Calculated properties

At the r²SCAN+rVV10 level, melt-quenched amorphous HfAlSiLaON (12.6 at.% Hf, 11.5 at.% Al, 10.7 at.% Si, 2.2 at.% La, 54.8 at.% O and 8.2 at.% N) (remark: a learned potential made the glass; this method failed its lab check; its conductivities tend to be low) shows a thermal conductivity at 600 K from Allen-Feldman theory of 0.914 W/mK. At the r²SCAN+rVV10 level, monoclinic Ba2 Sb4 Sn2 Sr1 in C2/m shows a theoretical band gap of 0.0 eV. At the r²SCAN level, orthorhombic Ir3 Ru1 Ti4 in Fmmm shows a modulus of the ruthenium nuclear quadrupole coupling e²Qq/h of 68.8 MHz and a max. NQR freq. (Ru) of 20.3 MHz. At the r²SCAN level, monoclinic B1 La2 Pt4 in P2$_1$/m shows a lanthanum 5d occupation number per atom of 2.0, a La 5d-band center vs. E$_F$ (occupied states) of -3.07 eV, a lanthanum 4f occupation number per atom of 0.2, a La 4f-band center vs. E$_F$ (occupied states) of -2.52 eV, a platinum 5d occupation number per atom of 8.9 and a Pt 5d-band center vs. E$_F$ (occupied states) of -3.54 eV.